Simulation summary

| Formula | Space group | Theory | Result |
|---|---|---|---|
| Cl6InLiMn | P42nm | r2SCAN+U | mean Bader charge on lithium atoms 0.92 e; mean Bader charge on manganese atoms 1.48 e; mean Bader charge on indium atoms 1.77 e; mean Bader charge on chlorine atoms -0.69 e |
| Bi2PdRb2 | Cmcm | r2SCAN+rVV10 | mean Bader charge on rubidium atoms 0.73 e; mean Bader charge on palladium atoms -0.52 e; mean Bader charge on bismuth atoms -0.47 e |